PtNi3AuZn3 (space group P-4m2) | PET-OMat-S (machine-learned potential) | unit cell volume 106.8 Å³ | number of atoms in the cell 8 | volume per atom 13.35 Å³
Zr3NbMo2N6 (space group Cm) | optB88-vdW | cell volume V 280.0 Å³ | number of atoms in the cell 24
Y2GeIBr (space group P3m1, trigonal) | r2SCAN+rVV10 | cell volume V 153.5 Å³ | number of atoms in the cell 5
LaLu3Te2SeS (space group Pm) | r2SCAN meta-GGA | unit cell volume (Z = 1) 204.7 Å³
YNi2As2 (space group P4/nmm, tetragonal) | r2SCAN meta-GGA | volume of the unit cell (Z = 2) 158.9 Å³
BaCuCoAs2 (space group I-4m2) | PET-OMat-S (machine-learned potential) | conventional cell volume 207.9 Å³ | number of formula units Z 2 | volume per atom 20.79 Å³
Pb15Zr16OsO48 (space group P1, triclinic) | r2SCAN meta-GGA | unit cell volume (80 atoms) 1167 Å³ | volume per atom 14.59 Å³
CeNiIn (space group P-62m, hexagonal) | r2SCAN meta-GGA | unit-cell volume (Z = 3) 189.8 Å³